Simulation summary

With HSE06, we obtain for orthorhombic Zr2Ti2Pd3PtSi4 (space group Fmm2) a conventional cell volume (Z = 4) of 843.2 Å³.

With PBEsol, we obtain for Ti4CuBi2 (space group I4/mcm) a cell volume of 529.1 Å³, a number of atoms in the cell of 28 and a volume per atom of 18.90 Å³.